First-principles data

formula & space group & system & theory & remark & result \\
\hline
Mg1 S6 Zn5 & C222, #21 & -3% uniaxial strain along [001] & evGW0@PBEsol & - & computed direct band gap 3.686 eV; median of the energy distribution of optical transitions 7.862 eV \\
wurtzite ZnS & P6$_{3}$mc, #186 & Zn interstitial & DD-RSH-CAM & further charges may be stable & photoluminescence linewidth at room temperature for recombination of a valence-band hole with the defect in charge state +1 0.49 eV \\
S1 Se1 Zr3 & Cmcm, #63 & - & DFT (PBEsol) & - & arithmetic mean of the Voigt and Reuss shear moduli 55.91 GPa; E$_{Hill}$ 138.7 GPa; maximum zone-centre phonon frequency ω$_{max}$ of the modelled cell 293.5 cm-1; mixing energy relative to Zr$_{3}$Se$_{2}$ and Zr$_{3}$S$_{2}$ in the I4/mmm structure 16.20 meV/atom; Hill-averaged Poisson ratio 0.240; polycrystalline longitudinal elastic wave velocity v$_{l}$ 5.035 km s⁻¹ \\
Ge2 La1 Li1 & Pnma, #62 & - & DFT (r2SCAN) & - & superconducting T$_{c}$ for a Coulomb pseudopotential of 0.10 0.00 K; superconducting T$_{c}$ for a Coulomb pseudopotential of 0.16 0.00 K \\
Al4 Ir1 La2 Pd3 & P$\bar{4}$m2, #115 & - & DFT (r2SCAN) & - & real part of the dielectric function at 633 nm -5.0; imaginary permittivity ε″ at 633 nm 16 \\
Pb2YSbO6 & C2/c & - & DFT (r2SCAN) & - & strongest infrared line wavenumber 211 cm-1; intensity of the strongest IR band 831 km/mol; total infrared intensity 9433 km/mol; highest infrared-active longitudinal optical mode frequency 718 cm-1 \\
Mn1 Po2 Rb2 S6 & P6$_{3}$/mcm, #193 & - & r²SCAN+rVV10 & - & spontaneous magnetization 0.19 T \\
Zn(Al$_{0.125}$Ga$_{0.875}$)$_{2}$O$_{4}$ & Fd$\bar{3}$m, #227 & chemically disordered alloy & hybrid DFT (HSE06) & - & computed band-gap energy (incl. SOC) 4.55 eV; computed direct gap E$_{g}$^dir 4.77 eV; computed bowing constant of the band gap 0.61 eV \\
Cs2NpBr6 & Fm-3m & - & r²SCAN+rVV10 & - & per-axis rms displacement of Cs atoms from equilibrium at 298 K 0.182 Å; per-axis rms displacement of Np atoms from equilibrium at 298 K 0.133 Å; per-axis rms displacement of Br atoms from equilibrium at 298 K 0.180 Å \\
amorphous Al0.6P0.4O1.38N0.35 on GaN & - & - & r²SCAN with hybrid band edges & a learned potential made the glass & hole tunneling barrier 0.806 eV \\
Sc3Ni2Zn3 & P-62m & (0001) surface, no spin & DFT (r2SCAN) & - & γ$_{surf}$ 1.50 J/m2 \\
Gd5 O12 Ru2 & C2/m, #12 & - & DFT (r2SCAN) & - & per-axis rms displacement of Gd atoms from equilibrium at 0 K 0.030 Å; per-axis rms displacement of Ru atoms from equilibrium at 0 K 0.030 Å; per-axis rms displacement of O atoms from equilibrium at 0 K 0.054 Å \\